Computed values

Task: estimate the HSE06 + SOC result for a SiGe (6.25% Ge)/SiGe (65.625% Ge) heterostructure on Ge(110).
Answer: conduction-band offset (Si0.34375Ge0.65625 minus Si0.9375Ge0.0625) 0.388 eV, valence-band offset (Si0.9375Ge0.0625 minus Si0.34375Ge0.65625) -0.293 eV, calculated bandgap of Si0.9375Ge0.0625 0.808 eV and calculated bandgap of Si0.34375Ge0.65625 0.902 eV

Task: estimate the HSE06 + SOC result for a GaAs/AlGaAs (68.75% Al) heterostructure on GaAs(110).
Answer: conduction-band offset (Al0.6875Ga0.3125As minus GaAs) 0.252 eV, valence-band offset (GaAs minus Al0.6875Ga0.3125As) 0.393 eV, calculated bandgap of GaAs 1.304 eV and calculated bandgap of Al0.6875Ga0.3125As 1.950 eV

Task: estimate the HSE06 + SOC result for a CdSeTe (43.75% Te)/CdS0.1875Se0.0625Te0.75 heterostructure on MgTe(001).
Answer: conduction-band offset (CdS0.1875Se0.0625Te0.75 minus CdSe0.5625Te0.4375) 0.155 eV, valence-band offset (CdSe0.5625Te0.4375 minus CdS0.1875Se0.0625Te0.75) -0.122 eV, calculated bandgap of CdSe0.5625Te0.4375 1.086 eV and calculated bandgap of CdS0.1875Se0.0625Te0.75 1.119 eV

Q: What does HSE06 + SOC give for GaP0.9375Sb0.0625/Zn0.875Mg0.125S on GaP0.9375Sb0.0625(110) (remark: this method failed a lab check: barrier for electrons)?
A: The conduction-band offset (Zn0.875Mg0.125S minus GaP0.9375Sb0.0625) is -0.0534 eV.

Task: estimate the HSE06 + SOC result for an AlAsSb (56.25% Sb)/InP heterostructure on In0.5Al0.5As(001).
Answer: conduction-band offset (InP minus AlAs0.4375Sb0.5625) -0.592 eV, valence-band offset (AlAs0.4375Sb0.5625 minus InP) 0.517 eV, calculated bandgap of AlAs0.4375Sb0.5625 1.46 eV and calculated bandgap of InP 1.39 eV

Task: estimate the HSE06 + SOC result for an Al0.875Ga0.125As0.6875P0.3125/InGaP (43.75% In) heterostructure on GaAs(110).
Answer: conduction-band offset (In0.4375Ga0.5625P minus Al0.875Ga0.125As0.6875P0.3125) 0.079 eV, valence-band offset (Al0.875Ga0.125As0.6875P0.3125 minus In0.4375Ga0.5625P) -0.119 eV, calculated bandgap of Al0.875Ga0.125As0.6875P0.3125 1.982 eV and calculated bandgap of In0.4375Ga0.5625P 1.942 eV

Q: What does HSE06 + SOC give for an AlGaAs (25% Al)/AlGaAs (68.75% Al) heterostructure on GaAs(001)?
A: The conduction-band offset (Al0.6875Ga0.3125As minus Al0.25Ga0.75As) is 0.0777 eV, the valence-band offset (Al0.25Ga0.75As minus Al0.6875Ga0.3125As) is 0.253 eV, the calculated bandgap of Al0.25Ga0.75As is 1.62 eV and the calculated bandgap of Al0.6875Ga0.3125As is 1.95 eV.

Q: What does HSE06 + SOC give for a GaAsP (31.25% P)/InGaP (56.25% In) heterostructure on GaAs(001)?
A: The conduction-band offset (In0.5625Ga0.4375P minus GaAs0.6875P0.3125) is -0.060 eV, the valence-band offset (GaAs0.6875P0.3125 minus In0.5625Ga0.4375P) is 0.345 eV, the calculated bandgap of GaAs0.6875P0.3125 is 1.550 eV and the calculated bandgap of In0.5625Ga0.4375P is 1.835 eV.